Computed values

Crystal & Space group & Case & Functional & Remark & Result \\
\hline
SnSe$_2$/GeH heterobilayer & - & - & r²SCAN+rVV10 & unreliable, as it has next to no gap & binding energy 8.47 meV/Å²; spacing 2.706 Å; interface dipole 0.327 eV \\
S$_2$SeZr (101) & P2$_1$/m, No. 11 & S-terminated, with ZrS, Se and S beneath & r²SCAN+rVV10 & - & tensile surface stress averaged over directions 0.3 N/m \\
I$_4$LiNaTl$_2$ & P2/m, No. 10 & - & r²SCAN + SOC & - & valence spin splitting 0.00 meV; valence spin splitting coefficient α 0.00 eV Å; conduction spin splitting 0.00 meV; conduction spin splitting coefficient α 0.00 eV Å \\
melt-quenched amorphous Si$_{0.64}$B$_{0.36}$ (mass density 1.977 g cm⁻³) & - & - & r²SCAN+rVV10 & a learned potential made the glass & Young's modulus 102.418 GPa; mean coordination 4.420; mean bond length 2.143 Å; formation energy 0.405 eV/atom; pressure -5.110 GPa \\
AlAuLa & Imm2, No. 44 & - & r2SCAN & - & volume 24 Å³ per atom \\
Nd$_2$PrRb$_3$Te$_6$ & C2/m, No. 12 & - & r²SCAN+rVV10 shifted to the HSE06 gap & - & refractive index at long wavelengths 2.48; electronic permittivity 6.16; refractive index at 589 nm 2.82; birefringence at long wavelengths 0.169; birefringence at 589 nm 0.322; onset of direct absorption at 1 per μm 2.63 eV \\
scandium oxide (0001) & R-3c, No. 167 & Sc-terminated, with 3 O beneath, from the bulk band edges & HSE06 & - & surface ionization energy 5.5 eV \\
Ba$_2$N$_6$TiY$_2$Zr & C2, No. 5 & - & HSEsol & - & static dielectric constant 29 \\
potassium nonahydridorhenate & P-62m, No. 189 & at a temperature of 300 K & r2SCAN & - & lattice thermal conductivity within one 100 nm grain (a) 0.98 W/(m K); lattice thermal conductivity within one 100 nm grain (b) 0.98 W/(m K); lattice thermal conductivity within one 100 nm grain (c) 0.94 W/(m K) \\
Ac$_3$CeO$_6$ & R-3, No. 148 & - & r²SCAN+U & - & magnetic moment 0.1 μB per atom \\
Br$_6$CsIn$_2$Y & R3, No. 146 & - & HSE06 & - & calculated band gap 3.8 eV \\
HfNaO$_4$Sc & Pmc2$_1$, No. 26 & - & Boltzmann equation in r²SCAN & - & share of the lattice thermal conductivity that is tunnelling between modes at 300 K by the Boltzmann equation in r2SCAN 9.41 %; ratio of the best direction's lattice thermal conductivity to the worst's at 300 K by the Boltzmann equation in r2SCAN 3.46; lattice thermal conductivity in r2SCAN at 300 K in the worst direction 2.86 W/(m K); mean width of the phonons, as a share of their frequency, at 300 K by the Boltzmann equation in r2SCAN 2.23 %; mean lattice thermal conductivity at 300 K by the Boltzmann equation in r2SCAN 5.27 W/(m K) \\
K$_2$P$_2$Pd & Cmcm, No. 63 & - & r²SCAN and r²SCAN+rVV10 & - & electronic permittivity 6.85; ionic permittivity 4.06; refractive index 2.62; birefringence 0.907; reflectance below the gap 0.200; electronic polarisability 20.3 Å³ per formula unit \\
beta-silver aluminate (010) & - & O-terminated, with AgAl beneath, from the bulk band edges & HSE06 & - & surface ionization energy 7.4 eV \\
Gd$_6$O$_{12}$Te & R-3, No. 148 & - & r²SCAN shifted to the HSE06 gap & - & refractive index at long wavelengths 1.97; electronic permittivity 3.89; refractive index at 589 nm 2.00; birefringence at long wavelengths 0.020; birefringence at 589 nm 0.020; Abbe number 43 \\
AuCaSi (101) & Imm2, No. 44 & Ca-terminated, with 2 Si beneath and, on the other side, Ca-terminated, with 2 Au beneath & r2SCAN & - & mean surface energy 1.20 J/m²; mean tensile surface stress averaged over directions 0.5 N/m \\
Mg13Mn17O48 & P-1 & - & r²SCAN+U & - & formation energy -2.2 eV per atom \\
AlFe$_4$Zn & Cmcm, No. 63 & - & r2SCAN & - & site moments (Zn) -0.07 μB; site moments (Al) -0.09 μB \\
FeNb$_4$S$_8$ (10-11) & P6$_3$/mmc, No. 194 & terminated by half a layer of Fe, with 2 S, 2 S and 4 Nb beneath & r2SCAN & - & tensile surface stress averaged over directions 0.5 N/m \\
CuNi$_3$ (100) & P4/mmm, No. 123 & NiCu-terminated, with 2 Ni beneath & r2SCAN & - & work function 4.5 eV \\
Y4AlSiO8N & P21/c & - & r2SCAN & - & field gradient Vzz (N) 1.06 ×10²¹ V/m²; field gradient's asymmetry (N) 0.89; quadrupole coupling size (N) 0.526 MHz; highest NQR line (N) 0.511 MHz \\
CrB-type CoY & - & - & MACE-MPA-0 (machine-learned potential) & - & formation energy -0.2 eV per atom \\
Br$_4$Cl$_2$TcTl$_2$ & C2/m, No. 12 & - & r²SCAN+rVV10 shifted to the HSE06 gap & - & refractive index at long wavelengths 2.29; electronic permittivity 5.25; refractive index at 589 nm 2.48; birefringence at long wavelengths 0.064; birefringence at 589 nm 0.097; onset of direct absorption at 1 per μm 2.61 eV \\
AgBaC$_2$ & P4/mmm, No. 123 & - & SevenNet-l3i5 (machine-learned potential) & - & elastic constant C44 37.86 GPa; Poisson's ratio (Hill average) 0.337; longitudinal speed of sound in a polycrystal 4.174 km/s; transverse speed of sound in a polycrystal 2.068 km/s; elastic Debye temperature 258.5 K \\
S$_3$SeSn$_3$ & Cmcm, No. 63 & - & r²SCAN+rVV10 & - & resistivity times mean free path along worst axis 46.4 ×10⁻¹⁶ Ω m² \\
FeGaNd$_3$S$_7$ & P6$_3$, No. 173 & at a temperature of 300 K & r2SCAN & - & median free path (heat carriers) 14 nm; median speed (heat carriers) 2.3 km/s; median lifetime (heat carriers) 5.7 ps \\
BeMg4SSe4 & R3m & - & PET-OMat-S (machine-learned potential) & - & elastic constant C44 14.29 GPa; Poisson's ratio (Hill average) 0.340; longitudinal speed of sound in a polycrystal 4.874 km/s; transverse speed of sound in a polycrystal 2.403 km/s; elastic Debye temperature 277.6 K \\
Ca8Mn5Ti3O24 & P4/mmm & - & r²SCAN+U & - & nearest neighbours (Mn–O) 1.85 Å; nearest neighbours (Ti–O) 1.88 Å; nearest neighbours (Ca–O) 2.63 Å \\
Nb5Mo4Cu & P4/mmm & - & r2SCAN & - & lattice constant a 3.234 Å; lattice constant c 15.64 Å; density 9.254 g/cm³; mean distance to the nearest neighbour 2.763 Å; shortest distance between two atoms 2.724 Å \\
Ga$_2$La$_2$Si & Cmcm, No. 63 & - & r2SCAN & - & bulk modulus 71 GPa \\
As$_2$Cl$_{12}$Cs$_4$Mn & R-3m, No. 166 & - & r²SCAN+U+rVV10 & - & electrons per atom (filled shells, Cs 5p) 6.0; band centre from the valence band top (filled shells, Cs 5p) -6.99 eV; electrons per atom (filled shells, Mn 3d) 5.2; band centre from the valence band top (filled shells, Mn 3d) -2.97 eV; electrons per atom (filled shells, As 4s) 1.9; band centre from the valence band top (filled shells, As 4s) -9.72 eV \\
Na$_2$Mn(SO$_4$)$_2$·2H$_2$O & P2$_1$/c, No. 14 & - & r²SCAN+U & - & rms displacement along one axis at 0 K (Na) 0.078 Å; rms displacement along one axis at 0 K (Mn) 0.049 Å; rms displacement along one axis at 0 K (H) 0.133 Å; rms displacement along one axis at 0 K (S) 0.045 Å; rms displacement along one axis at 0 K (O) 0.066 Å \\